CuBiO2 in P21/m, #11, copper vacancy defect by HSE06 hybrid DFT => acceptor ionization energy (0/−) 0.04 eV, (0/−) acceptor level below the conduction band 1.79 eV
hafnium iodide in C2/c, #15, substitutional aluminum on the hafnium site by r²SCAN+rVV10 with HSE06 band edges => (+/0) donor level above the valence band 0.16 eV, donor ionization energy (+/0) 2.70 eV, acceptor ionization energy (0/−) 0.88 eV, (0/−) acceptor level below the conduction band 1.99 eV
HgMgSi2P4 in I-4, #82, silicon vacancy defect, crystallographic site 2d, (x, y, z) = (0, 0.5, 0.75) by HSE06 hybrid DFT (remark: further charges may be stable) => (2+/0) transition level above the valence band 0.89 eV, (2+/0) transition level below the conduction band 1.31 eV, acceptor ionization energy (0/−) 1.71 eV, (0/−) acceptor level below the conduction band 0.49 eV, (−/2−) double acceptor level above the valence band 1.94 eV, (−/2−) double acceptor level below the conduction band 0.25 eV
MgCaSe2 in R-3m, #166, substitutional fluorine on the selenium site by HSE06 hybrid DFT (remark: further charges may be stable) => (+/−) transition level above the valence band 3.07 eV, (+/−) transition level below the conduction band 0.29 eV
LiGeBO4 in I-4, Li vacancy by DD-RSH-CAM (remark: further charges may be stable) => (+/0) donor level above the valence band 1.93 eV, donor ionization energy (+/0) 7.33 eV, acceptor ionization energy (0/−) 2.83 eV, (0/−) acceptor level below the conduction band 6.43 eV
CaBa3Si2 in Ibam, #72, substitutional lithium on the calcium site by DD-RSH-CAM => acceptor ionization energy (0/−) 0.00 eV, (0/−) acceptor level below the conduction band 0.23 eV
CaO2 in C2/c, interstitial H by r²SCAN with HSE06 band edges (remark: further charges may be stable) => acceptor ionization energy (0/−) 1.59 eV, (0/−) acceptor level below the conduction band 3.58 eV
Ga3InO6 in Cm, #8, oxygen vacancy defect, site at 0.31 0 0.41, multiplicity 2, Wyckoff letter a by r²SCAN with HSE06 band edges (remark: further charges may be stable; The perfect crystal gains by a distortion that a defect or a carrier set off in another calculation, so it is probably unstable at 0 K, and these numbers are for the undistorted form) => (2+/0) transition level above the valence band 2.99 eV, (2+/0) transition level below the conduction band 0.36 eV
Zn2GeSiN4 in P21, #4, substitutional aluminum on the zinc site, site at 0.41 0.5 0.88, multiplicity 2, Wyckoff letter a by r²SCAN with HSE06 band edges => (+/0) donor level above the valence band 4.12 eV, donor ionization energy (+/0) 0.04 eV
CaGe4O9 in C2, #5, oxygen vacancy defect, 4c position, (x, y, z) = (0.22, 0.67, 0.4) by r²SCAN with HSE06 band edges (remark: further charges may be stable) => (2+/0) transition level above the valence band 3.04 eV, (2+/0) transition level below the conduction band 2.12 eV
ScWN3 in P21/m, W on Sc's site by r²SCAN with HSE06 band edges => (3+/2+) triple donor level above the valence band 1.55 eV, (3+/2+) triple donor level below the conduction band 1.03 eV, (2+/+) double donor level above the valence band 1.75 eV, (2+/+) double donor level below the conduction band 0.84 eV, (+/−) transition level above the valence band 2.23 eV, (+/−) transition level below the conduction band 0.36 eV
vanadia in Cc, #9, hydrogen interstitial defect by HSE06 hybrid DFT (remark: further charges may be stable) => (+/0) donor level above the valence band 2.32 eV, donor ionization energy (+/0) 0.66 eV
BaCa2ZnS4 in Cmcm, S vacancy, site 4a at 0 0 0 by HSE06 hybrid DFT (remark: further charges may be stable; The perfect crystal gains by a distortion that a defect or a carrier set off in another calculation, so it is probably unstable at 0 K, and these numbers are for the undistorted form) => (2+/+) double donor level above the valence band 2.22 eV, (2+/+) double donor level below the conduction band 0.82 eV
MgBaO2 in P4/nmm, #129, barium self-interstitial by HSE06 hybrid DFT (remark: further charges may be stable) => (2+/+) double donor level above the valence band 4.09 eV, (2+/+) double donor level below the conduction band 0.10 eV
titanium disulphide in R-3m, #166, lithium interstitial defect by HSE06 hybrid DFT => (+/0) donor level above the valence band 0.66 eV, donor ionization energy (+/0) 0.00 eV
antiferrodistortive strontium titanium oxide, substitutional chlorine on the oxygen site, site at 0 0 0.25, multiplicity 4, Wyckoff letter a by r²SCAN with HSE06 band edges (remark: further charges may be stable; By its imaginary polar vibration the perfect crystal would distort at 0 K, and these numbers are for the undistorted form) => (+/0) donor level above the valence band 3.38 eV, donor ionization energy (+/0) 0.00 eV